Simulation summary

Compound & Symmetry & Theory & Result \\
\hline
EuCo3Ni2P3 & Cmcm & PBE+U & cell volume 477.4 Å³; number of atoms in the cell 36 \\
PdNi5Te8 & F-43m & MACE-MPA-0 (machine-learned potential) & volume of the unit cell 1264 Å³; number of atoms in the cell 56 \\
Ti3TaCo4Al4 & Pmm2 & DFT (PBEsol) & volume of the conventional unit cell 161.4 Å³; number of atoms in the cell 12 \\
Mg6 O12 Te1 W1 & R$\bar{3}$ & DFT (PBEsol) & volume of the unit cell (hexagonal axes) 658.9 Å³; number of formula units Z 3 \\